DFT results

* CuNi4O5 (copper nickel oxide) in P-1: harmonic phonons (r2SCAN+U, with PBEsol+U's Born charges) high-to-low edge ratio of the lowest vibrational band gap in r2SCAN with a Hubbard U correction (1 if no gap exists) 1, r2SCAN+U ZPE 58.7 meV per atom, phonon entropy at 298 K calculated with r²SCAN+U 194 J/(mol K), phonon heat capacity at 298 K in the harmonic approximation (r2SCAN+U) 203 J/(mol K), r2SCAN+U lattice heat capacity per unit volume at 298 K in the harmonic approximation 3.66 MJ/(m³·K)